Simulation summary

Cu1 Ir3 Tm2 in Cm by r2SCAN meta-GGA (remark: 4f moments left out) -> net moment per formula unit 0.00 μB
monoclinic WO2 by HSEsol -> net moment per formula unit 0.00 μB
Ni12 P7 U2 in P-6 by r2SCAN meta-GGA -> net moment per formula unit 0.00 μB
Ca2 F6 Fe1 in P-3m1 by r2SCAN meta-GGA -> net moment per formula unit 0.00 μB
Hf2 N1 Zn1 Zr1 in Cmcm by r2SCAN meta-GGA -> net moment per formula unit 0.00 μB
Au1 Na1 Te2 in Cmcm by r2SCAN+rVV10 -> net moment per formula unit 0.00 μB
C6H12CuN4OS2 in Cc by r2SCAN+rVV10 -> net moment per formula unit 1.00 μB
B2 Fe1 Mo1 in Pnma by r2SCAN meta-GGA -> net moment per formula unit 0.00 μB
IrCo3Ag in R3m by r2SCAN meta-GGA (remark: another spin order may be lower) -> net moment per formula unit 6.47 μB
NbSbSeS in P3m1 by DFT-LDA -> net moment per formula unit 0.00 μB
N2 Te1 U2 in P-3m1 by AM05 (remark: other calculations of this phase find no net moment) -> net moment per formula unit 3.77 μB
Si3 V5 in Pnma by r2SCAN meta-GGA (remark: the magnetic order is undecided) -> net moment per formula unit 0.87 μB